{"formula": "orthorhombic GaCrS3", "sg": "No. 62", "xc": "DFT (r2SCAN)", "molar heat capacity at constant volume at 50 K [J/(mol K)]": 19.5, "molar heat capacity at constant volume at 100 K [J/(mol K)]": 53.5, "molar heat capacity at constant volume at 200 K [J/(mol K)]": 95.0, "molar heat capacity at constant volume at 298 K [J/(mol K)]": 109.5, "molar heat capacity at constant volume at 600 K [J/(mol K)]": 120.5, "molar heat capacity at constant volume at 1000 K [J/(mol K)]": 123.0}